crystal; space group; theory; result
Nb6Mo5Al; Immm; DFT-r2SCAN; "hull distance 24 meV per atom; crystal binding energy relative to isolated atoms 6.02 eV/atom; total DOS at the Fermi energy 0.57 per eV per atom; γ_band 16.0 mJ/(mol K²); mass density 8.80 g/cm3"
Fe2Rh3Pt4; C2/m; DFT-r2SCAN; "hull distance 49 meV per atom; crystal binding energy relative to isolated atoms 5.57 eV/atom; total DOS at the Fermi energy 0.89 per eV per atom; γ_band 18.99 mJ/(mol K²); mass density 15.56 g/cm3; formation energy per atom including spin-orbit coupling -0.185 eV/atom"
YRh4B; P6/mmm; DFT-r2SCAN; "hull distance 119 meV per atom; crystal binding energy relative to isolated atoms 5.92 eV/atom; total DOS at the Fermi energy 0.84 per eV per atom; γ_band 11.88 mJ/(mol K²); mass density 9.44 g/cm3"
Ti2AuC; P6_3/mmc; DFT-r2SCAN; "hull distance 34 meV per atom; crystal binding energy relative to isolated atoms 5.83 eV/atom; total DOS at the Fermi energy 0.83 per eV per atom; γ_band 7.84 mJ/(mol K²); mass density 9.14 g/cm3; formation energy per atom including spin-orbit coupling -0.748 eV/atom"